Calculated properties

| crystal | symmetry | functional | result |
|---|---|---|---|
| Sc₂HfZrTi₄Sb₄ | Amm2 | HSE06 | cell volume V (24 atoms) 488.9 Å³ |
| Ba₂CuInO₃S | P4/nmm | PBEsol | unit cell volume (Z = 2) 279.1 Å³; volume per atom 17.45 Å³ |
| BaSrAu₂Si₂ | P-6m2 | r2SCAN | volume of the conventional unit cell 618.8 Å³; number of formula units Z 4 |
| Ni₂TaSi | P2₁ | r2SCAN | volume of the unit cell (48 atoms) 589.4 Å³; volume per atom 12.28 Å³ |
| CdI2-type platinum(IV) oxide | - | LDA | conventional cell volume (3 atoms) 33.01 Å³ |
| NaGeBiTe₃ | P3m1 | MACE-MPA-0 (machine-learned potential) | cell volume V 189.4 Å³; number of atoms in the cell 6; volume per atom 31.57 Å³ |
| Ca₂TiSnO₆ | I4/m | rigid-ion Morse (force field) | volume of the unit cell 238.0 Å³; number of formula units Z 2; volume per atom 11.90 Å³ |
| alamosite (lead metasilicate) | - | PET-OMATPES (a learned potential that was trained on r2SCAN), at its own relaxed structure and not DFT's | unit-cell volume 896.4 Å³; number of atoms in the cell 60 |
| zinc-blende GaN | F-43m | PBEsol | volume of the conventional unit cell 90.91 Å³; number of atoms in the cell 8 |
| Mg4NiCu | P4/mcc | r2SCAN | cell volume 208.1 Å³; number of formula units Z 2; volume per atom 17.34 Å³ |
| PbGeS2 | P4/mmm | r2SCAN | unit cell volume 94.23 Å³; number of atoms in the cell 4; volume per atom 23.56 Å³ |
| GdLuO₃ | R-3 | PBE | cell volume V (hexagonal axes, 30 atoms) 441.6 Å³; volume per atom 14.72 Å³ |
| TlCd2Cl7 | R-3m | r2SCAN+rVV10 | unit cell volume (hexagonal axes) 1721 Å³; number of atoms in the cell 60 |
| KVOF3 | Cm | r2SCAN+rVV10 | cell volume (24 atoms) 354.0 Å³; volume per atom 14.75 Å³ |
| MgSn2As2 | R-3m | PET-MAD-S 1.6 (machine-learned potential) | unit cell volume (hexagonal axes, 15 atoms) 363.0 Å³ |
| Ti2Cu4Ni2B | I4/mmm | r2SCAN | volume of the conventional unit cell 213.9 Å³; number of atoms in the cell 18 |